First-principles data

DFT (r2SCAN) run on La₂Cr₂C₃ (space group C2/m) finished: relative change in magnetic moment per unit volumetric strain, (dM/M)/(dV/V) = 4.84, bulk modulus B = 122 GPa
DFT (r2SCAN) run on Ti3Cu4In2 (space group P-3m1) finished: relative change in magnetic moment per unit volumetric strain, (dM/M)/(dV/V) = 1.86, bulk modulus B = 124 GPa
DFT (r2SCAN) run on Zr₂Cu₂In (space group P4₂/mnm) finished: relative change in magnetic moment per unit volumetric strain, (dM/M)/(dV/V) = 1.67, bulk modulus B = 122 GPa
DFT (r2SCAN) run on CrNiRuAl (space group F4̄3m) finished: relative change in magnetic moment per unit volumetric strain, (dM/M)/(dV/V) = 0.71, bulk modulus B = 205 GPa
DFT (r2SCAN) run on MnPtCuZn (space group F4̄3m) finished: relative change in magnetic moment per unit volumetric strain, (dM/M)/(dV/V) = 0.39, bulk modulus B = 151 GPa
DFT (r2SCAN) run on La3Ni4Ga4 (space group I-43m) finished: relative change in magnetic moment per unit volumetric strain, (dM/M)/(dV/V) = 1.33, bulk modulus B = 95.8 GPa
DFT (r2SCAN) run on Co₄Ni₅ (space group I4/m) finished: relative change in magnetic moment per unit volumetric strain, (dM/M)/(dV/V) = 0.40, bulk modulus B = 217 GPa
DFT (r2SCAN) run on Fe₃Ir₄Al₈ (space group Pm3̄m) finished: relative change in magnetic moment per unit volumetric strain, (dM/M)/(dV/V) = 13.7, bulk modulus B = 172 GPa
DFT (r2SCAN) run on hcp Fe (space group P6₃/mmc) finished: relative change in magnetic moment per unit volumetric strain, (dM/M)/(dV/V) = 0.59, bulk modulus B = 147 GPa; vs experiment: bulk modulus = 160 GPa (hcp (ε), 298 K, third-order Birch-Murnaghan fit, high-pressure phase extrapolated to zero pressure, X-ray diffraction compression)
DFT (r2SCAN) run on Sc₅Cu (space group C2/m) finished: relative change in magnetic moment per unit volumetric strain, (dM/M)/(dV/V) = 0.90, bulk modulus B = 60.7 GPa
DFT (r2SCAN) run on V6CoPd (space group Pm-3) finished: relative change in magnetic moment per unit volumetric strain, (dM/M)/(dV/V) = 5.76, bulk modulus B = 210 GPa
DFT (r2SCAN) run on Pd₈Ag (space group I4/mmm) finished: relative change in magnetic moment per unit volumetric strain, (dM/M)/(dV/V) = 10.4, bulk modulus B = 167 GPa
DFT (r2SCAN) run on MoPt₉Al₂ (space group P4/mmm) finished: relative change in magnetic moment per unit volumetric strain, (dM/M)/(dV/V) = 1.10, bulk modulus B = 254 GPa
DFT (r2SCAN) run on MnPd₄Pt (space group Cmmm) finished: relative change in magnetic moment per unit volumetric strain, (dM/M)/(dV/V) = 0.49, bulk modulus B = 182 GPa
r2SCAN+rVV10 run on FePdSe₄ (space group C2/m) finished: relative change in magnetic moment per unit volumetric strain, (dM/M)/(dV/V) = 0.67, bulk modulus B = 46.2 GPa
DFT (r2SCAN) run on Ba₂SrIn (space group P4mm) finished: relative change in magnetic moment per unit volumetric strain, (dM/M)/(dV/V) = -0.03, bulk modulus B = 14.5 GPa